Computed values

When Sr₃SnS₄ [Pmm2] is calculated with r2SCAN and r2SCAN+rVV10 (remark: signs depend on the cell's orientation), the ionic contribution to the electro-optic coefficient r51 is 55.0 pm/V, the ionic contribution to the electro-optic coefficient r13 is 2.31 pm/V, the ionic contribution to the electro-optic coefficient r33 is 11.0 pm/V, the ionic contribution to the electro-optic coefficient r42 is 0.51 pm/V and the ionic contribution to the electro-optic coefficient r23 is -0.08 pm/V. When Li₂VO₂(PO₄) [Pna2₁] is calculated with r2SCAN (remark: signs depend on the cell's orientation), the ionic contribution to the electro-optic coefficient r42 is 1.20 pm/V, the ionic contribution to the electro-optic coefficient r23 is 0.90 pm/V, the ionic contribution to the electro-optic coefficient r13 is -0.92 pm/V, the ionic contribution to the electro-optic coefficient r51 is -0.92 pm/V and the ionic contribution to the electro-optic coefficient r33 is 1.07 pm/V. When SnGe₂Si [I4̄2d] is calculated with r2SCAN (remark: signs depend on the cell's orientation), the ionic contribution to the electro-optic coefficient r63 is 0.14 pm/V and the ionic contribution to the electro-optic coefficient r41 is 0.40 pm/V. We ran r2SCAN on BaSi₆N₈ [Imm2] (remark: signs depend on the cell's orientation) and found that its ionic contribution to the electro-optic coefficient r33 is -0.18 pm/V, its ionic contribution to the electro-optic coefficient r23 is -0.18 pm/V, its ionic contribution to the electro-optic coefficient r42 is -0.08 pm/V, its ionic contribution to the electro-optic coefficient r51 is 0.30 pm/V and its ionic contribution to the electro-optic coefficient r13 is 0.03 pm/V. When SrAu2GeS4 [I222] is calculated with r2SCAN and r2SCAN+rVV10 (remark: signs depend on the cell's orientation), the ionic contribution to the electro-optic coefficient r41 is 2.67 pm/V, the ionic contribution to the electro-optic coefficient r52 is 0.21 pm/V and the ionic contribution to the electro-optic coefficient r63 is -0.33 pm/V. We ran r2SCAN on ZnGaAsS [R3m] (remark: signs depend on the cell's orientation) and found that its ionic contribution to the electro-optic coefficient r33 is -0.67 pm/V, its ionic contribution to the electro-optic coefficient r22 is 0.26 pm/V, its ionic contribution to the electro-optic coefficient r51 is -0.06 pm/V and its ionic contribution to the electro-optic coefficient r13 is -0.07 pm/V. We ran r2SCAN on HfZrGe₂O₈ [I4̄m2] (remark: signs depend on the cell's orientation) and found that its ionic contribution to the electro-optic coefficient r51 is 0.21 pm/V and its ionic contribution to the electro-optic coefficient r13 is -0.21 pm/V. We ran r2SCAN on La₃AuGeS₇ [P6₃] (remark: signs depend on the cell's orientation) and found that its ionic contribution to the electro-optic coefficient r33 is -0.82 pm/V, its ionic contribution to the electro-optic coefficient r51 is -0.08 pm/V, its ionic contribution to the electro-optic coefficient r13 is 0.14 pm/V and its ionic contribution to the electro-optic coefficient r41 is 0.23 pm/V.